Calculated properties

Calculations on Cr2ZrS4 [C2/m] with DFT (r2SCAN) yield a d ln μ/d ln V of the magnetic moment μ of 0.94 and a bulk modulus of 76.7 GPa.

With r2SCAN+rVV10, we obtain for Tl2(SeH)I [P2_1/m] an EFG tensor eigenvalue V_zz for H of 1.69 ×10²¹ V/m², a (V_xx − V_yy)/V_zz at the H site of 0.01, a H quadrupolar coupling magnitude of 0.117 MHz, a position of the highest-frequency peak in the hydrogen NQR spectrum of 0.088 MHz, an EFG tensor eigenvalue V_zz for Se of 34.4 ×10²¹ V/m² and a (V_xx − V_yy)/V_zz at the Se site of 0.08.

With r2SCAN+U, we obtain for SrCaNi(PO4)2 [P-1] an EFG tensor eigenvalue V_zz for Sr of 6.08 ×10²¹ V/m², a (V_xx − V_yy)/V_zz at the Sr site of 0.88, a Sr quadrupolar coupling magnitude of 44.8 MHz, a position of the highest-frequency peak in the strontium NQR spectrum of 6.98 MHz, an EFG tensor eigenvalue V_zz for Ca of -2.52 ×10²¹ V/m² and a (V_xx − V_yy)/V_zz at the Ca site of 0.34.

With DFT-PBEsol, we obtain for CoNi [Pmma] an E_form of 0.0 eV/atom.

Calculations on K2CuNbS4(100) [Fddd] (6.9-Å-thick slab) with SG4 (remark: doubtful: it includes the strain energy of another functional's geometry) yield a surface energy of 1.0 J/m2.

Calculations on NiCoGeO4 [Imma] with r2SCAN+U yield a c_V(298 K) of 0.515 J/g·K.

With r2SCAN+rVV10, we obtain for Y2BiGaS6 [P21/m] an elastic constant C11 of 61.0 GPa, an elastic constant C12 of 14.5 GPa, an elastic constant C13 of 15.4 GPa, an elastic constant C22 of 106 GPa, an elastic constant C23 of 23.8 GPa and an elastic constant C33 of 65.9 GPa.

With PBEsol+DMFT, we obtain for Ba2V2Se2OF2 [I4/mmm] (remark: not the ground state) a maximum dynamically screened moment of a d shell in the paramagnetic state of 2.909 μB and a maximum equal-time d-shell moment of 3.011 μB.

Calculations on the CdS0.6875Te0.3125/ZnS0.0625Te0.9375 interface, strained to ZnTe (001) with HSE06+SOC yield an E_c(second layer) - E_c(first layer) of 1.092 eV, an E_v(first layer) - E_v(second layer) of -0.509 eV, a calculated energy gap of the first layer of 1.304 eV and a calculated energy gap of the second layer of 1.888 eV.

Calculations on C29H28O4 [I-4] with r2SCAN+rVV10 yield a cell volume per atom of 10 Å³/atom.

With DFT (r2SCAN), we obtain for Sm4Si2O7S3 [I4_1/amd] a NN Si–O separation of 1.62 Å, a NN Sm–O separation of 2.34 Å and a NN Sm–S separation of 2.82 Å.

With GAM, we obtain for CsRbHOCl [P1] (under biaxial strain of +0.75% in the (001) plane) a wavenumber of the lowest-lying optical phonon at the Brillouin zone centre (negative if imaginary) of 36.00 cm-1.

Calculations on LaTa4O12 [Im-3m] with DFT (r2SCAN) yield a percentage of solar radiation absorbed by an opaque slab of 86 %, a visible transmittance T_vis at a film thickness of 10 nm of 94 % and a mean interband ε″ (800–2500 nm) of 2.1.

With DFT (r2SCAN), we obtain for SrNb8O14 [Pbam] a hole effective mass along the b axis of 2.7 m₀, an effective mass of holes in the a direction of 6.1 m₀ and a m_h* along c of 6.6 m₀.

With r2SCAN+rVV10, we obtain for CePuBr5 [P2_1/m] an E_form of -2.0 eV/atom.

With DFT-PBEsol, we obtain for Cu2GaBS4 [I-42m] an orientationally averaged effective hole mass (harmonic average) of 0.377 m₀, a shear modulus (VRH average) of 46.79 GPa, an E_VRH of 122.4 GPa, a stiffness matrix element C11 of 147.1 GPa and a stiffness matrix element C12 of 86.16 GPa.

With PET-OMat-S (machine-learned potential), we obtain for Mg3Y3AgCuZn [P-6] a wavenumber of the lowest-lying optical phonon at the Brillouin zone centre (negative if imaginary) of 79.94 cm-1.

Calculations on SrLaGa3(010) [Cmcm] (top layer Sr, then Ga) with DFT (r2SCAN) yield a Sr surface-atom displacement along the outward normal, referenced to the slab center of 0.00 Å.

With DFT (r2SCAN), we obtain for Sc6MgHf2 [P-6m2] a calculated electronic band gap of 0.0 eV.

With OFR2, we obtain for Pd2AuAgSn4 [P-3m1] (+1% axial strain in the [0001] direction) an electronic density of states near the Fermi level (within about 0.2 eV) of 0.359 states/eV per atom and an axial stress under uniaxial loading (tensile positive) of 0.884 GPa.

With DFT (r2SCAN), we obtain for RhIrCuGa [F-43m] a Fermi-level density of states of 0.83 per eV per atom.

Calculations on A15 V3Au (+2.4% (001) biaxial strain, out-of-plane dimension fixed) with r2SCAN+SOC yield a calculated electronic band gap of 0.0 eV. In the lab, unstrained V3Au (A15, Pm-3n) shows a band gap of 0 eV (a metal, no gap).

Calculations on Co2AlSi2 [P-3m1] (-3% biaxial strain in the (0001) plane) with WC yield an electronic density of states near the Fermi level (within about 0.2 eV) of 0.260 states/eV per atom.

With DFT (r2SCAN), we obtain for Hf3IrZn2 [P-3m1] an elastic constant C11 of 224 GPa, an elastic constant C12 of 134 GPa, an elastic constant C13 of 97.7 GPa, an elastic constant C33 of 266 GPa, an elastic constant C44 of 23.5 GPa and an elastic constant C14 of 21.0 GPa.